Simulation summary

Within HSE06, orthorhombic BiInO3 (space group #62) is found to have a volume of the unit cell of 273.3 Å³ and a number of atoms in the cell of 20.
Within PBEsol, monoclinic Sc6Si2Te3Se (space group #5) (remark: doubtful: it relaxed to a cell whose proportions differ from the given one's by over 8%) is found to have a volume of the unit cell of 530.9 Å³, a number of atoms in the cell of 24 and a volume per atom of 22.12 Å³.
CoSnO4 (space group Pbcn) was studied in r²SCAN+U, where its volume of the unit cell equals 515.0 Å³, its number of formula units Z equals 8 and its volume per atom equals 10.73 Å³.
Within PBEsol, Ta2S5 (space group Pmm2) is found to have a volume of the unit cell of 307.5 Å³ and a number of atoms in the cell of 14.